crystal & symmetry & theory & volume of the conventional unit cell [Å³] & number of formula units Z \\
\hline
YInGeMoS$_{8}$ & I$\bar{4}$m2 & LDA & 557.4 & 2 \\